First-principles data

Within r2SCAN, the (100) surface of HfIn (P4/mmm) (ending in Hf over In) is found to have an electron work function of 3.37 eV. the GdMnNi₂Cu₂(131) surface (Cmmm, #65) was studied in r2SCAN, where its electron work function equals 3.91 eV. Within r2SCAN, the V₆GaSi(111) surface (Pm3̄, #200) (3 V termination above Ga) is found to have an electron work function of 3.91 eV. Within r2SCAN, the PdIn₂(110) surface (Fm3̄m, #225) is found to have an electron work function of 4.34 eV. The (101) surface of Ti4VRh3 (I4/mmm) (ending in Rh over Ti and V) was studied in r2SCAN, where its electron work function equals 4.41 eV. Within r2SCAN, the (111) surface of CuAl2O4 (Fd-3m) (ending in half a plane of Al over Cu) is found to have an electron work function of 4.89 eV. Within LDA, the Sc₄GaC₂Sb(112̄0) surface (P6̄m2, #187) (6.6-Å-thick slab) is found to have an electron work function of 3.22 eV. the monoclinic UFeGe(001) surface was studied in r2SCAN, where its electron work function equals 2.43 eV. Within r2SCAN, the (100) surface of Zr2Sb (I4/mmm) (4.1 Å film) is found to have an electron work function of 3.63 eV. A (001) film of TaRh2 (about 12 Å thick) was studied in r2SCAN, where its electron work function equals 4.08 eV. the CaLa₂Ag₆(101̄0) surface (P6/mmm, #191) (21.4-Å-thick slab) was studied in vdW-DF-cx, where its electron work function equals 3.13 eV. A thin (0001)-oriented layer of EuHg₃ (thickness ~8 Å, Cd replacing the outermost Eu atoms) was studied in PBEsol, where its electron work function equals 4.00 eV.